Computed values

K2Mn(OH)6 (R-3) by r2SCAN+U => mean atoms-in-molecules (AIM) charge on K 0.87 e, mean atoms-in-molecules (AIM) charge on Mn 2.05 e, mean atoms-in-molecules (AIM) charge on O -1.21 e, mean atoms-in-molecules (AIM) charge on H 0.58 e
ScAuGa (Pnma) by DFT (r2SCAN) => plasma energy ħω_p 4.08 eV, rms Fermi velocity ⟨v_F²⟩^(1/2) 5.54 ×10⁵ m/s, electrical resistivity times electron MFP 17.2 ×10⁻¹⁶ Ω m², lowest plasma frequency ω_p 3.71 eV, maximum plasma energy ħω_p 4.45 eV, ρλ product along the best axis 14.4 ×10⁻¹⁶ Ω m²